TlSn₂VBr₈ (space group P1̄) by r2SCAN+U+rVV10 shifted to the HSE06 gap → theoretical offset of the absorption onset above the band gap 0.17 eV, direct absorption onset at α = 10 μm⁻¹ 4.01 eV, optical absorption coefficient for vertical transitions at a wavelength of 589 nm 0.31 per μm, limiting efficiency of a 0.5-micrometre-thick solar cell based on the direct absorption spectrum 16.5 %
AgAlS₂ (space group P3m1), ε_biax = -0.5% in the (101̄0) plane by HSE06 → theoretical band-gap energy 2.9 eV [observed: unstrained AgAlS2 (chalcopyrite, I-42d): band gap 3.13 eV]
Ca₄Au₅In (space group P4/mmm) by r2SCAN → unscreened plasma frequency 5.42 eV, Fermi velocity vF (rms) 6.57 ×10⁵ m/s, ρ·λ 12.3 ×10⁻¹⁶ Ω m², minimum plasma frequency 4.40 eV, largest principal plasma frequency 5.87 eV, product of resistivity and electron mean free path along the most favourable axis 11.1 ×10⁻¹⁶ Ω m²
Mg₂Au₃Zn (space group P4/mmm) by r2SCAN → rigidity modulus 31.2 GPa, elastic modulus (E) 85.1 GPa, ν 0.36, D_calc 11.6 g/cm³, B 104 GPa, AU 3.2
Nd(SO₄)(OH) (space group P2₁/c) by r2SCAN → average QTAIM charge of Nd 2.36 e, average QTAIM charge of H 0.59 e, average QTAIM charge of S 4.11 e, average QTAIM charge of O -1.41 e
SrCu₃Ge (space group P4/nmm) by r2SCAN → average Bader volume per Sr atom 18.1 Å3, average Bader volume per Cu atom 17.1 Å3, average Bader volume per Ge atom 20.9 Å3
zinc-blende BeSe by the RPA on formation and cohesion (on r2SCAN's orbitals) → E_coh (RPA) 3.82 eV per atom, formation energy in the random phase approximation -1.04 eV per atom [observed: cohesive energy 725 kJ/mol (heats of formation)]
SrGe₂F₆ (space group C2/c) by r2SCAN → electron density-of-states effective mass 1.9 m₀, Nc at 300 K 6.4e+19 cm⁻³, energy separation to the next conduction band 0.22 eV, effective hole mass 6.5 m₀, hole density-of-states effective mass 6.8 m₀, Nv at 300 K 4.4e+20 cm⁻³